| compound | symmetry | functional | remark | result |
|---|---|---|---|---|
| NaZnFeO3 | Cc | r²SCAN | - | unit-cell volume 309.1 Å³; number of atoms in the cell 24; volume per atom 12.88 Å³ |
| thortveitite-type manganese(II) diarsenate | - | PET-OMat-S (machine-learned potential) | not the ground state | unit-cell volume (Z = 2) 291.9 Å³ |
| CsGdMgTe3 | Cmcm | r2SCAN+rVV10 | - | unit-cell volume 900.5 Å³; number of atoms in the cell 24 |
| lanthanum scandium germanide LaScGe2 | #62 | r²SCAN | - | unit-cell volume (Z = 4) 374.7 Å³ |
| thorium hafnium nitride ThHf2N3 | #164 | r²SCAN | - | unit-cell volume (Z = 1) 79.44 Å³ |
| CuSb6O8(SO4)2 | #2 | r2SCAN+U+rVV10 | - | unit-cell volume (Z = 1) 363.2 Å³ |
| NaGaH4 (sodium tetrahydridogallate) | #152 | r²SCAN | - | unit-cell volume (Z = 3) 230.9 Å³; volume per atom 12.83 Å³ |
| LiAlSe2 (lithium aluminum diselenide) | #33 | r²SCAN | - | unit-cell volume (Z = 4) 372.5 Å³; volume per atom 23.28 Å³ |
| PrBi2O4Cl | #123 | MACE-MPA-0 (machine-learned potential) | - | unit-cell volume (8 atoms) 145.9 Å³; volume per atom 18.24 Å³ |
| lanthanum iridium phosphide LaIrP | #109 | GGA-PBEsol | - | unit-cell volume (12 atoms) 240.8 Å³ |
| MgCdSTe | #160 | LDA | - | unit-cell volume (hexagonal axes) 334.3 Å³; number of atoms in the cell 12 |
| thallium yttrium sulfide TlYS2 | #166 | r²SCAN | - | unit-cell volume (hexagonal axes) 314.6 Å³; number of formula units Z 3; volume per atom 26.22 Å³ |
| InPd2Sb | P-6m2 | PET-MAD-S 1.6 (machine-learned potential) | - | unit-cell volume (Z = 1) 81.02 Å³ |
| magnesium zinc sulfide Mg6ZnS7 | #166 | MACE-MPA-0 (machine-learned potential) | - | unit-cell volume (hexagonal axes, 42 atoms) 738.3 Å³; volume per atom 17.58 Å³ |
| NaBO2 | R-3c | vdW-DF3-opt2 | - | unit-cell volume (hexagonal axes, 72 atoms) 775.4 Å³ |
| chalcopyrite LiGaTe2 | I-42d | SCAN | - | unit-cell volume (Z = 4) 477.6 Å³; volume per atom 29.85 Å³ |
| sodium cobalt oxide Na2CoO3 | #36 | r²SCAN | - | unit-cell volume 335.3 Å³; number of formula units Z 4 |
| chalcopyrite copper indium disulfide | #122 | r²SCAN | - | unit-cell volume (16 atoms) 339.4 Å³ |
| intermetallic Pt3Ni2Au | #123 | EAM (force field) | - | unit-cell volume 82.58 Å³; number of atoms in the cell 6; volume per atom 13.76 Å³ |
| rubidium radium fluoride RbRaF6 | #200 | r2SCAN+SOC | - | unit-cell volume (Z = 1) 139.6 Å³ |
| CuHfNS | #166 | r²SCAN | - | unit-cell volume (hexagonal axes) 336.2 Å³; number of formula units Z 6 |
| copper zinc selenide CuZnSe2 | #160 | GGA-PBEsol | - | unit-cell volume (hexagonal axes, 12 atoms) 252.3 Å³ |
| titanium ruthenium carbide TiRu3C | #221 | r²SCAN | - | unit-cell volume 63.98 Å³; number of formula units Z 1 |
| niobium sulfide Nb7S12 | #6 | GGA-PBE | - | unit-cell volume 354.5 Å³; number of formula units Z 1 |